W2Pt2AlCu (P21/m) by r2SCAN → volume of the unit cell (12 atoms) 176.2 Å³
rhombohedral KScS2 (R-3m) by WC → unit cell volume (hexagonal axes) 268.9 Å³, number of atoms in the cell 12, volume per atom 22.41 Å³
rhombohedral KN3 (R-3m) by PBEsol → unit cell volume (hexagonal axes) 242.1 Å³, number of atoms in the cell 12
rhombohedral Cu2Al3 (R-3m) by PET-OMat-S (machine-learned potential) → conventional cell volume (hexagonal axes, Z = 3) 213.4 Å³, volume per atom 14.23 Å³
trigonal Ga2AlBP4 (P3m1) by OFR2 → volume of the unit cell (Z = 1) 144.5 Å³
Ti2Zn5Sn (P4/mmm) by r2SCAN → unit cell volume (8 atoms) 124.2 Å³
A15 Mo3Si (Pm-3n) by r2SCAN → unit cell volume 116.6 Å³, number of formula units Z 2
hexagonal ZrTe (P-6m2) by r2SCAN → volume of the unit cell (2 atoms) 48.54 Å³
orthorhombic PtAu5 (Cmmm) by HSE06 → unit-cell volume 205.5 Å³, number of atoms in the cell 12
monoclinic ordered Ge0.75Si0.25O2 (P2/m) by PBEsol → unit-cell volume 108.3 Å³, number of atoms in the cell 12, volume per atom 9.024 Å³
orthorhombic HgAs2 (Fmmm) by PBEsol (remark: doubtful) → volume of the unit cell 264.8 Å³, number of atoms in the cell 12, volume per atom 22.07 Å³
EuAgTeF (P4/nmm) by PBEsol → unit cell volume (Z = 2) 168.9 Å³
trigonal NaLiZnSe2 (P3m1) by MACE-MPA-0 (machine-learned potential) → cell volume V (5 atoms) 108.8 Å³, volume per atom 21.75 Å³
hexagonal CaHfPd10 (P6/mmm) by PBEsol → cell volume V 203.0 Å³, number of atoms in the cell 12
monoclinic Na4FeO4 (C2/c) by r²SCANh → volume of the conventional unit cell 488.5 Å³, number of formula units Z 4
rhombohedral CoPtSi4 (R-3m) by PBEsol → cell volume V (hexagonal axes, 36 atoms) 509.3 Å³, volume per atom 14.15 Å³